Calculated properties

With r2SCAN, we obtain for Hf3TiBi2P2 (space group P3m1, trigonal) an elastic constant (C11) of 180 GPa, an elastic constant (C12) of 72.9 GPa, an elastic constant (C13) of 87.6 GPa, an elastic constant (C33) of 197 GPa, an elastic constant (C44) of 102 GPa and an elastic constant (C14) of 4.7 GPa.

Calculations on Pb8Fe3F24 (space group P-1, triclinic) with r2SCAN+U yield an elastic constant (C24) of 1.0 GPa, an elastic constant (C25) of 3.6 GPa, an elastic constant (C26) of -0.3 GPa, an elastic constant (C34) of 11.7 GPa, an elastic constant (C35) of 6.8 GPa and an elastic constant (C36) of -2.4 GPa.

With r2SCAN+U+rVV10, we obtain for CsCrH2F6 (space group C2/c, monoclinic) an energy above hull of 41 meV/atom and a density of 3.65 g/cm³.

With r2SCAN+rVV10, we obtain for Ba4SeS3 (space group Cmmm) an energy above hull of 5 meV/atom, a cohesive energy of 5.03 eV/atom and a density of 4.49 g/cm³.

With r2SCAN, we obtain for Ca2LaRuO6 (space group Pc, monoclinic) an elastic constant (C44) of 67.5 GPa, an elastic constant (C55) of 54.3 GPa, an elastic constant (C66) of 75.5 GPa, an elastic constant (C15) of -2.3 GPa, an elastic constant (C25) of 14.7 GPa and an elastic constant (C35) of -14.2 GPa.

Calculations on Ra2FePaO6 (space group Fm-3m) with r2SCAN+U yield a net magnetic moment of 0.00 μB per atom.

With r2SCAN+rVV10, we obtain for InIr4Te8 (space group F-43m, cubic) a mean Bader charge (In) of 0.66 e, a mean Bader charge (Ir) of -0.36 e and a mean Bader charge (Te) of 0.10 e.

With r2SCAN, we obtain for TaVFe2 (space group P4/mmm, tetragonal) a mean Bader charge (Ta) of 0.71 e, a mean Bader charge (V) of 0.83 e and a mean Bader charge (Fe) of -0.77 e.

Calculations on the Y 3d5/2 photoelectron line of tetragonal YNbO4 with HSE06 yield a binding energy from the valence band top of 153.30 eV.

With r2SCAN with HSE06 band edges, we obtain for K substituting for Ba (KBa) in BaGeTeO6 (space group P312, trigonal) a unpaired electrons (charge +1) of 0.00, a unpaired electrons (charge 0) of 1 and a unpaired electrons (charge -1) of 0.00.

Calculations on hole carriers in Ag3CuIn4Te8 (space group P-4, tetragonal) with HSE06+SOC yield a Seebeck coefficient at 300 K (doping 1e+18 per cm³) of 450 μV/K, a Seebeck coefficient at 300 K (doping 1e+19 per cm³) of 256 μV/K, a Seebeck coefficient at 300 K (doping 1e+20 per cm³) of 94 μV/K and a Seebeck coefficient at 300 K (doping 1e+21 per cm³) of 29 μV/K.

Calculations on Ba6Au2Zn (space group Fmmm, orthorhombic) with r2SCAN+rVV10 yield an interband ε2 (3 eV) of 5.6 and an interband ε2 (5 eV) of 3.5.